According to r2SCAN, MnGaSe₃ (space group Pnma) (at 300 kelvin) has a median phonon mean free path for heat conduction of 19 nm, a median heat-carrier speed of 1.7 km s⁻¹ and a thermal-conductivity-weighted median phonon lifetime of 11 ps. According to r2SCAN, VAu₂ (space group Immm) (at 600 kelvin) has a median phonon mean free path for heat conduction of 12 nm, a median heat-carrier speed of 2.0 km s⁻¹ and a thermal-conductivity-weighted median phonon lifetime of 6.3 ps. At the r2SCAN level, Na₂S₅ (sodium pentasulfide) (space group Pnma) (at 300 kelvin) shows a median phonon mean free path for heat conduction of 9.2 nm, a median heat-carrier speed of 2.0 km s⁻¹ and a thermal-conductivity-weighted median phonon lifetime of 4.1 ps. According to r2SCAN, CoGa₂Se₄ (space group I4̄) (at 300 kelvin) has a median phonon mean free path for heat conduction of 110 nm, a median heat-carrier speed of 2.1 km s⁻¹ and a thermal-conductivity-weighted median phonon lifetime of 52 ps. At the r2SCAN level, PdSeO₃ (palladium selenite) (space group Pnma) (at 600 kelvin) shows a median phonon mean free path for heat conduction of 15 nm, a median heat-carrier speed of 2.4 km s⁻¹ and a thermal-conductivity-weighted median phonon lifetime of 5.7 ps. At the r2SCAN level, Gd₃MnGaS₇ (space group P6₃) (at 300 kelvin) shows a median phonon mean free path for heat conduction of 44 nm, a median heat-carrier speed of 2.3 km s⁻¹ and a thermal-conductivity-weighted median phonon lifetime of 16 ps. At the r²SCAN+rVV10 level, CoTeSe2 (space group P21/m) (at 300 K) shows a median phonon mean free path for heat conduction of 5.6 nm, a median heat-carrier speed of 1.7 km s⁻¹ and a thermal-conductivity-weighted median phonon lifetime of 3.4 ps. At the r2SCAN level, SrMgP₃O₂N₅ (space group P2₁/c) (at 600 kelvin) shows a median phonon mean free path for heat conduction of 16 nm, a median heat-carrier speed of 3.7 km s⁻¹ and a thermal-conductivity-weighted median phonon lifetime of 3.8 ps.